{"formula": "stannite Cu2HgGeTe4", "sg": "I-42m", "xc": "r²SCAN+rVV10", "κ-weighted median phonon MFP (r2SCAN, BTE, 300 K) [nm]": 80.8, "Γ_4ph/Γ_total of heat-carrying phonons (r2SCAN+vdW, 300 K) [%]": 22.9}
{"formula": "Ra3Al3N5", "sg": "C2/c", "xc": "r²SCAN", "κ-weighted median phonon MFP (r2SCAN, BTE, 300 K) [nm]": 4.4, "four-phonon contribution to the total scattering rate of heat-carrying phonons at 300 K (BTE, r2SCAN) [%]": 9.4}
{"formula": "LuMoO4", "sg": "C2/c", "xc": "r²SCAN", "κ-weighted median phonon MFP (r2SCAN, BTE, 300 K) [nm]": 34.1, "four-phonon contribution to the total scattering rate of heat-carrying phonons at 300 K (BTE, r2SCAN) [%]": 3.8}
{"formula": "CsEr6CI12", "sg": "R-3", "xc": "r²SCAN", "κ-weighted median phonon MFP (r2SCAN, BTE, 300 K) [nm]": 19.1, "four-phonon contribution to the total scattering rate of heat-carrying phonons at 300 K (BTE, r2SCAN) [%]": 15.0}
{"formula": "La2AlTe", "sg": "Cmcm", "xc": "r²SCAN", "κ-weighted median phonon MFP (r2SCAN, BTE, 300 K) [nm]": 40.9, "four-phonon contribution to the total scattering rate of heat-carrying phonons at 300 K (BTE, r2SCAN) [%]": 14.0}